Calculated properties

We ran r2SCAN on a (100) slab of europium dysprosium copper sulfide (EuDyCuS3) in Pnma (outermost layer S, subsurface Dy and S) (remark: 4f moments left out) and found that its μ_loc (topmost Eu atoms) is 6.82 μB.
When a (10-14) slab of nickel platinum fluoride (NiPtF6) in R-3 (outermost layer half a plane of F, subsurface half a plane of F and NiPtF2) is calculated with r2SCAN+U, the μ_loc (topmost Ni atoms) is 1.70 μB.
We ran r2SCAN on a (103) slab of calcium iron phosphide (CaFe2P2) in I4/mmm (outermost layer Fe, subsurface P) and found that its μ_loc (topmost Fe atoms) is 2.72 μB.
We ran r2SCAN on a (010) slab of Y-Co-Ga compound Y5Co5Ga in Cmcm (outermost layer 3 Y, subsurface 2 Co) and found that its μ_loc (topmost Co atoms) is 1.46 μB.
When a (112) slab of Co2LaAsN in Cmcm (outermost layer Co, subsurface As) is calculated with r2SCAN, the μ_loc (topmost Co atoms) is 1.55 μB.
When a (0001) slab of 6H-perovskite Ru2LaBa3O9 (outermost layer half a plane of La, subsurface 3 O) is calculated with r2SCAN, the μ_loc (topmost Ru atoms) is 1.19 μB.
When a (110) slab of Pu-In compound PuIn3 in Pm-3m (outermost layer half a plane of PuIn, subsurface 2 In) is calculated with r2SCAN, the μ_loc (topmost Pu atoms) is 5.49 μB.
We ran r2SCAN on a (10-11) slab of Co-Ni compound CoNi3 in R-3m (outermost layer half a plane of Ni, subsurface Ni and Co) and found that its μ_loc (topmost Ni atoms) is 0.89 μB and its μ_loc (topmost Co atoms) is 2.04 μB.
When the (101) surface of MnGaSn in I4/mmm (ending in half a plane of Mn over Sn) is calculated with r2SCAN, the μ_loc (topmost Mn atoms) is 4.04 μB.
We ran r2SCAN+U on a (010) slab of yttrium iron chromium oxide (Y2FeCrO6) in P2_1/c (outermost layer 2 O, subsurface Y) and found that its μ_loc (topmost Fe atoms) is 3.78 μB and its μ_loc (topmost Cr atoms) is 2.23 μB.
When the (11-1) surface of SrRuO3 in P21/m (ending in O over O) is calculated with r2SCAN, the μ_loc (topmost O atoms) is 0.08 μB and the μ_loc (topmost Ru atoms) is 0.49 μB.
When a (110) slab of Ti-W compound Ti3W in Fm-3m (outermost layer Ti3W, subsurface Ti3W) is calculated with r2SCAN, the μ_loc (topmost Ti atoms) is 1.02 μB and the μ_loc (topmost W atoms) is 0.41 μB.
We ran r2SCAN+U on the (100) surface of Tl4SrMn3F12 in Im-3m (ending in half a plane of Tl4F2 over F) and found that its μ_loc (topmost Mn atoms) is 4.16 μB.
When a (10-17) slab of NiLa2Ba2Te2O12 in R-3 (outermost layer O, subsurface O, half a plane of Ni, BaLa, TeO, O and O) is calculated with r2SCAN+U, the μ_loc (topmost Ni atoms) is 1.50 μB.
When the (10-1) surface of CaMn2Bi2 in P21/m (ending in Bi over Mn) is calculated with r2SCAN, the μ_loc (topmost Mn atoms) is 4.33 μB.
We ran r2SCAN on a (101) slab of Ti-Al-Bi compound Ti4AlBi2 in I4/mcm (outermost layer Ti, subsurface Bi) and found that its μ_loc (topmost Ti atoms) is 1.28 μB.